Simulation summary

Formula & Symmetry & System & Theory & Remark & Result \\
\hline
MgZnSeS & No. 156 & temperature: 300 K & r2SCAN meta-GGA & - & median free path (heat carriers) 100 nm; median speed (heat carriers) 2.3 km/s; median lifetime (heat carriers) 40 ps \\
C₇H₆N₂O₅ & No. 9 & - & r²SCAN+rVV10 & - & electron mass (along c) 5.0 m_e; electron mass (along b) 29 m_e \\
C₁₅H₁₄FNO₂ & No. 5 & - & r²SCAN+rVV10 & - & electron density of states mass 3.6 m_e; effective density of conduction states at 300 K 1.7e+20 per cm³; distance to the next conduction band 0.01 eV; hole mass 7.7 m_e; hole density of states mass 8.3 m_e; effective density of valence states at 300 K 6e+20 per cm³ \\
Sb₄Te₅Se & No. 8 & - & HSE06 hybrid DFT & without spin-orbit coupling & calculated band gap 0.38 eV \\